Simulation summary

r2SCAN+rVV10 gives La6Sb2AsTe3 (space group C2/m, no. 12) an intraband plasma frequency of 3.05 eV, a square root of the mean-square Fermi velocity of 5.15 ×10⁵ m/s, an interconnect figure of merit ρλ of 28.7 ×10⁻¹⁶ Ω m², a plasma frequency along the direction where it is lowest of 2.81 eV, a max. plasma freq. of 3.25 eV and a ρλ product along the best axis of 25.6 ×10⁻¹⁶ Ω m².
HSE06 predicts that Si2Se (space group Ama2, no. 40) has a Nv*K* (electrons, HSE06) of 2.8, a HSE06 electron effective mass along the lightest direction of 0.11 m_e, a HSE06 conduction-band effective mass in the heavy-mass direction of 1.11 m_e, a smallest HSE06 direct gap between the first and second conduction bands near the band edge of 0.92 eV, an assured electron complexity factor (HSE06) of 2.8 and an assured electron DOS mass mde calculated with the HSE06 hybrid functional of 0.51 m_e.
r2SCAN+rVV10 gives K2AgAlAs2 (space group Ibam, no. 72) an EFG tensor eigenvalue Vzz for Al of 0.62 ×10²¹ V/m², an aluminum electric field gradient (EFG) asymmetry parameter of 0.97, a magnitude of the Al quadrupole coupling constant of 2.19 MHz, a frequency of the uppermost Al NQR line of 0.583 MHz, an EFG tensor eigenvalue Vzz for As of -1.50 ×10²¹ V/m² and an arsenic electric field gradient (EFG) asymmetry parameter of 0.09.
r2SCAN+rVV10 predicts that a film of NaTlO2 (10-14) on Si2CN4 (100) has an ideal work of separation (W_sep) of 1.56 J/m^2, a shortest film–substrate distance of 1.66 Å and an interfacial dipole of -2.78 eV.
r2SCAN+rVV10 gives CdSeO3·H2O (space group Pnma, no. 62) an elastic constant C44 of 13.8 GPa, an elastic constant C55 of 16.4 GPa and an elastic constant C66 of 7.9 GPa.
LDA predicts that TiAuInGa (space group Pmmm) (remark: doubtful: it includes the strain energy of another functional's geometry) has a formation energy referenced to the P4/mmm phases of TiAuIn2 and TiAuGa2 of 26.13 meV/atom.
PBE+D3 predicts that Tl2O (space group R-3m, no. 166) has a formation energy from the elements of -0.58 eV atom⁻¹. In experiments on it, the formation enthalpy is -178.7 kJ/mol (298 K).
r2SCAN+rVV10 gives Ca4PbPo5 (space group I4/mmm) an EFG tensor eigenvalue Vzz for Pb of 10.5 ×10²¹ V/m² and a lead electric field gradient (EFG) asymmetry parameter of 0.00.